Q: What does Boltzmann equation in r2SCAN+U+rVV10 give for mercurous tungstate [#15]?
A: The share of the lattice thermal conductivity that is tunnelling between modes at 300 K by the Boltzmann equation in r2SCAN+U is 7.67 %, the lattice thermal conductivity in its worst direction at 300 K by the Boltzmann equation in r2SCAN+U is 0.99 W/(m K), the ratio of the best direction's lattice thermal conductivity to the worst's at 300 K by the Boltzmann equation in r2SCAN+U is 4.01, the mean width of the phonons, as a share of their frequency, at 300 K by the Boltzmann equation in r2SCAN+U is 2.70 % and the mean lattice thermal conductivity at 300 K by the Boltzmann equation in r2SCAN+U is 2.23 W/(m K).

Q: What does r2SCAN give for DyFeB4 [#55]?
A: The mean Bader basin volume (Dy) is 13.2 Å³, the mean Bader basin volume (Fe) is 9.8 Å³ and the mean Bader basin volume (B) is 8.6 Å³.